DFT results

1. Lu3MnPd8Sn4 in Pm-3m, no. 221: DFT (r2SCAN) magnetic moment 0.26 μB/atom
2. I-copper tungsten sulfide, 2D sheet, 1L: rev-vdW-DF2 cleavage energy 0.31 J/m2
3. LiAgCl2 in R-3m, no. 166, under uniaxial strain of -3% in the [0001] direction: PBE+D3(BJ) hole mass (harmonic mean over directions) 1.013 m_e, energy relative to the unstrained cell 1.882 meV/atom, uniaxial stress, positive in tension -1.028 GPa
4. TlPrTe2 in R-3m: r2SCAN+rVV10 formation energy -1.26 eV/atom
5. CdGeCl4 in P3m1, no. 156: r2SCAN+D4 volume 25.5 Å³/atom
6. RuCuAl2 in P4/mmm, no. 123: DFT (PBEsol) volume 13.1 Å³/atom
7. Hf4B2O in R-3m: DFT (r2SCAN) magnetic moment 0.00 μB/atom
8. Na2BaSn in Pmmn, no. 59: DFT (PBE) volume 36.5 Å³/atom